Computed values

Se3Tl2 (11-1) in #15, outermost layer Tl, subsurface Tl and Se by r²SCAN+rVV10 -> half the trace of the surface stress tensor (tensile positive) 0.0 N/m
C5ScTa4 (10-110) in #166, outermost layer C5ScTa4, subsurface C5ScTa4 by r2SCAN -> half the trace of the surface stress tensor (tensile positive) 3.7 N/m